Simulation summary

| crystal | space group | theory | result |
|---|---|---|---|
| Ba<sub>2</sub>LaNbO<sub>6</sub> | R-3, no. 148 | vdW-DF | cell volume V (hexagonal axes) 513.6 Å³; number of atoms in the cell 30; volume per atom 17.12 Å³ |
| silver(I) disulfate | P-1, no. 2 | DFT (r2SCAN) | cell volume V 284.9 Å³; number of atoms in the cell 22 |
| KAu<sub>6</sub>Sb<sub>2</sub> | P4/mmm, no. 123 | DFT (r2SCAN) | cell volume V (Z = 1) 210.3 Å³ |
| SrCuMnTe<sub>3</sub> | P2<sub>1</sub>/m, no. 11 | DFT (PBEsol) | cell volume V (12 atoms) 312.4 Å³; volume per atom 26.03 Å³ |
| TaNb<sub>2</sub>VC<sub>4</sub> | P3m1, no. 156 | r2SCAN+rVV10 | cell volume V (8 atoms) 97.88 Å³ |
| SrIrGe<sub>3</sub> | I4mm, no. 107 | vdW-DF3-opt2 | cell volume V (Z = 2) 202.5 Å³ |
| Cd<sub>2</sub>ZnSe<sub>3</sub> | P3m1, no. 156 | Stillinger-Weber (force field) | cell volume V 155.4 Å³; number of formula units Z 1 |
| CsCl-type YIr | - | revTPSS | cell volume V 39.16 Å³; number of formula units Z 1 |